With DFT-r2SCAN, we obtain for CaHg2Tl (No. 225) a unit cell volume (Z = 4) of 410.7 Å³ and a volume per atom of 25.67 Å³.

With r2SCAN+rVV10, we obtain for Rb3Cu3As2 (No. 186) a unit cell volume (Z = 2) of 469.6 Å³.

With GFN1-xTB (tight binding), we obtain for Ge5Sn (P-3m1) a volume of the conventional unit cell (Z = 2) of 306.4 Å³.

With MACE-MPA-0 (machine-learned potential), we obtain for Mn2Co3Ge (P-3m1) a unit cell volume (6 atoms) of 71.00 Å³.

Calculations on BeTa2Sb2O9 (No. 15) with DFT-r2SCAN yield a volume of the conventional unit cell (Z = 4) of 708.4 Å³ and a volume per atom of 12.65 Å³.

With DFT-PBE, we obtain for lithium trihydrogen selenite (No. 7) a conventional cell volume (Z = 2) of 286.3 Å³.

Calculations on cobalt monoxide (No. 131) with DFT-r2SCAN yield a unit cell volume (4 atoms) of 37.63 Å³.

Calculations on CaS (P63/mmc) with MACE-MPA-0 (machine-learned potential) yield a volume of the unit cell of 94.95 Å³ and a number of formula units Z of 2.